Calculated properties

Formula	Symmetry	Case	Method	Remark	Result
ZrNiSi	C2/m	-	DFT-r2SCAN	-	mean distance from the Zr site to its 16 nearest neighbours 3.008 Å
ZrMn4Ga8	I4/mmm	-	DFT-r2SCAN	-	largest atomic moment 2.77 μB; magnetisation 0.61 T; size of the spin polarisation at Fermi level 21 %; lead of parallel spins over the best other order 44 meV per magnetic atom
NdAuGa3(112)	No. 107	-	DFT-r2SCAN	on the Au side of (112), next to Au, Ga and Nd	barrier to splitting adsorbed H2 in r2SCAN 0.79 eV; barrier to splitting gaseous H2 in r2SCAN 0.59 eV; energy of H2's fragments side by side in r2SCAN 0.08 eV; transition-state energy for splitting H2 in r2SCAN 0.59 eV
SnPt4S3Se7	No. 156	(0001)-plane biaxial strain: -2.25%, cell clamped out of plane	r²SCAN+D3(BJ)	-	energy relative to the unstrained cell 15.98 meV/atom; mean in-plane stress, positive in tension -5.544 GPa